r2SCAN+rVV10 gives CoTb₆Te₂ (Pmc2₁, #26) an abs(ms) on Co (SOC, no 4f moments) of 0.51 Bohr magnetons.
DFT-r2SCAN gives Co₂₁Ge₂B₆ (Fm-3m, #225) (at 600 K) (remark: metallic, and in good metals electrons carry most of the heat; the lattice part leaves out scattering by electrons, so may be too high) a lattice thermal conductivity κL of 2.8 W/m-K, an isotope-pure lattice thermal conductivity (LTC) of 2.8 W/m-K, a lattice thermal conductivity including grain-boundary scattering (100 nm grains) of 2.4 W/m-K, a phonon thermal diffusivity Dph of 0.69 mm²/s, a volumetric heat capacity at constant volume of 4.10 MJ/(m³ K) and an anharmonic phonon linewidth as a percentage of phonon frequency (weighted by heat capacity) of 2.7.
r2SCAN with HSE06 band edges gives a crystalline VC electrode on amorphous HfSiO₄, with 7 interfacial O atoms per nm² (remark: a learned potential made the glass; doubtful) a φBp of 3.867 eV.
r2SCAN + SOC gives Cs₂TeF₆ (P6₃mc, #186) an energy separation of the spin-split valence bands of 0.00 meV, a spin splitting ΔCB of 4 meV and a k-linear conduction-band spin-splitting coefficient of 0.10 eV Å.
DFT-r2SCAN gives HfTe (P-6m2, #187) a ΔHf of -0.77 eV atom⁻¹.
DFT-r2SCAN predicts that Zn₂Ag₇MgSb₂ (Cmmm, #65) has a PDOS(EF) of silver 4d orbitals per eV per atom of Ag of 0.039, a PDOS(EF) of zinc 3d orbitals per eV per atom of Zn of 0.011, a PDOS(EF) of antimony 5s orbitals per eV per atom of Sb of 0.029 and a PDOS(EF) of antimony 5p orbitals per eV per atom of Sb of 0.58.
DFT-r2SCAN gives LaCo6Si6 (P6/mmm) a bulk modulus B of 184 GPa.
DFT-r2SCAN predicts that Cr₂Ag₂PS₆ (C2/m, #12) (remark: has imaginary modes; without LO-TO splitting) has a highest Γ-point phonon frequency of 420 cm⁻¹.
DFT-r2SCAN gives Cs₂ZrAs₂O₈ (P-3, #147) a 5p-projected electron count per Cs site in the occupied bands of 6.0, a Cs 5p-band center vs. VBM (occupied states) of -6.00 eV, a 4d-projected electron count per Zr site in the occupied bands of 1.7, a Zr 4d-band center vs. VBM (occupied states) of -3.13 eV, a 4s-projected electron count per As site in the occupied bands of 0.5 and an As 4s-band center vs. VBM (occupied states) of -7.88 eV.
r2SCAN with HSE06 band edges predicts that F on O's site in Sr4Nb2O9 (P63/m) (site 6h at 0.45 0.04 0.25) has a charge-state transition level (0/+) referenced to the VBM of 4.20 eV and a charge-state transition level (-/0) referenced to the VBM of 4.61 eV.
DFT-r2SCAN predicts that TiHf₃P₄ (P3m1, #156) has a Fermi-level DOS including spin-orbit effects of 0.30 per eV per atom and an E_coh (SOC) of 5.93 eV atom⁻¹.
DFT-r2SCAN gives schreibersite (Fe₃P) a net magnetic moment μ of 1.74 Bohr magnetons per atom. Experimentally, it has a saturation moment per atom of 1.35 μB.